Zr6P2N (space group C2/m) by r2SCAN → E_f -1.25 eV per atom
Cu3Zn (space group I4/mmm) by r2SCAN → Bader volume averaged over Cu sites 12.0 Å³, Bader volume averaged over Zn sites 11.7 Å³
Fm-3m CoSi2(111) on Fm-3m GeTe(111) by r2SCAN+rVV10 with HSE06 band edges (remark: this method failed a lab check: a barrier's change between two metals on one substrate) → φ_Bn 0.49 eV, φ_Bp -0.21 eV
amorphous Al19.6Si16.9La1.9O52.3N9.2 by a learned potential → ρ 2.959 g cm⁻³, number density 79.641 atoms/nm³, average cation CN 4.323
Ru2ZrGa (space group Fm-3m) by r2SCAN → reflection dip wavelength λ_dip 460 nm, dip reflectance 38 %
MnNbO4 (space group C2/m) by r2SCAN+U → pressure coefficient of the band gap dE_g/dP -13.9 meV/GPa, calculated band gap volume deformation potential 1.97 eV, calculated a_V (lowest direct gap) -0.09 eV, logarithmic derivative of the magnetic moment with respect to volume 0.26, K 141 GPa
amorphous Al0.6Si0.4O1.24N0.31 in contact with GaN by r2SCAN with hybrid band edges (remark: a learned potential made the glass; this method failed a lab check: barrier for electrons) → electron barrier height 2.971 eV
LaNi3B (space group Imma) by r2SCAN → average net Bader charge per La atom 1.47 e, average net Bader charge per Ni atom -0.35 e, average net Bader charge per B atom -0.42 e
FrPtP (space group P21/c) by r2SCAN+rVV10 → average net Bader charge per Fr atom 0.75 e, average net Bader charge per Pt atom -0.52 e, average net Bader charge per P atom -0.22 e
Zr3Pd2Zn (space group P4/mmm) by r2SCAN → real dielectric function ε_1(633 nm) -7.6, Im(ε) at 633 nm 16
ScTiCu4GaAl (space group P4/mmm) by r2SCAN → L* value 69, redness (a*) 8, CIE b* -2, chroma C* 8
K2SmP2S7 (space group C2), temp. 300 K by r2SCAN+rVV10 → heat-carrier mean free path (median) 16 nm, κ-weighted median phonon speed 2.2 km s⁻¹, median phonon scattering time for heat-carrying modes 6.0 ps
GaSb(110) on top of ScNbO4(110), lattice match 2 by r2SCAN+rVV10 → work of separation 0.424 J/m^2, shortest film–substrate distance 1.91 Å, interface dipole barrier 0.692 eV
Li2RhCu (space group Pmmm) by r2SCAN+rVV10 → mass density 6.03 g cm⁻³, E_compound − E_competing phases 27 meV atom⁻¹, cohesive energy E_c 3.36 eV per atom, density of states at the Fermi level 0.36 per eV per atom
Rb2Al2SnSi (space group P4mm) by r2SCAN → Al-site V_zz -0.67 ×10²¹ V/m², EFG asymmetry (Al) 0.59, magnitude of the Al quadrupole coupling constant 2.39 MHz, highest-frequency Al NQR line 0.676 MHz, Sn-site V_zz -4.59 ×10²¹ V/m², EFG asymmetry (Sn) 0.00
Hf3Mo3AsP2 (space group P-62m) by r2SCAN → average net Bader charge per Hf atom 1.56 e, average net Bader charge per Mo atom -0.11 e, average net Bader charge per As atom -1.14 e, average net Bader charge per P atom -1.61 e
TlV5S8 (space group Cm) by r2SCAN → energy above the convex hull 0.0 meV atom⁻¹, cohesive energy E_c 4.67 eV per atom, mass density 4.63 g cm⁻³, DFT+SOC formation energy -1.153 eV per atom [lab value: TlV5S8 (C2): density 4.9 g/cm³ (measured density)]
Pd2P2O7 (space group C2/c) by r2SCAN+SOC (remark: The undoped crystal's own electrons and holes change the coefficient by 10 μV/K or more up to 10¹⁹ per cm³ at 900 K, and the second set's often at heavier doping and lower temperature too. Those values, of which some even have their sign reversed, hang on the gap, and on giving electrons and holes the same relaxation time. r2SCAN usually makes a gap too narrow. HSE06 gives these bands a gap of 2.85 eV; The holes are so heavy that they may hop rather than move in bands, which the calculation assumes) → largest principal value of the undoped σ/τ tensor at 600 K 0.00044 ×10¹⁸ per Ω m s, largest principal value of the undoped σ/τ tensor at 900 K 0.025 ×10¹⁸ per Ω m s, undoped σ/τ along the second-best conducting axis at 600 K 0.00022 ×10¹⁸ per Ω m s, undoped σ/τ along the second-best conducting axis at 900 K 0.012 ×10¹⁸ per Ω m s, relaxation-time-normalized conductivity at 600 K (undoped, third-highest principal value) 0.00015 ×10¹⁸ per Ω m s, relaxation-time-normalized conductivity at 900 K (undoped, third-highest principal value) 0.0076 ×10¹⁸ per Ω m s
YSbSe3 (space group P2_1/m) by r2SCAN → high-frequency dielectric constant 8.55
La2CoPtC (space group P4/mmm) by r2SCAN → density of states at the Fermi level with spin-orbit coupling 0.45 per eV per atom, SOC-corrected cohesive energy 5.57 eV per atom
MgCrPd6 (space group P4/mmm) by r2SCAN (remark: metallic, and in good metals electrons carry most of the heat) → Wiedemann–Franz estimate of the electron thermal conductivity in PBEsol at 300 K 27 W/(m·K), Pugh's ratio B/G 2.89, compressional wave velocity 4.77 km s⁻¹, transverse wave speed c_T 2.32 km s⁻¹, average speed of sound 2.61 km s⁻¹, Debye characteristic temperature 315 K, amorphous limit of the lattice thermal conductivity 0.86 W/(m·K)
YVO3 (space group Pm-3m) by PBEsol → mass density 5.821 g cm⁻³, mean nearest-neighbour distance 2.041 Å, length of lattice vector a 3.770 Å, ⟨d⟩ from the Y site to its 12 NNs 2.666 Å
NaCuCoF5 (space group P-1) by HSE06 → highest Co on-site moment magnitude within atom-centered spheres 2.63 μB, highest Cu on-site moment magnitude within atom-centered spheres 0.82 μB
SrTaAsO6 (space group P312) by r2SCAN shifted to the HSE06 gap → direct absorption onset at α = 1 μm⁻¹ 5.09 eV, calculated onset–gap separation (E_onset − E_gap) 0.71 eV, direct absorption onset at α = 10 μm⁻¹ 5.52 eV, coefficient of direct absorption for 589 nm light 0.00 per μm, η_max of an ideal 0.5 μm thick solar cell (direct transitions only) 0.0 %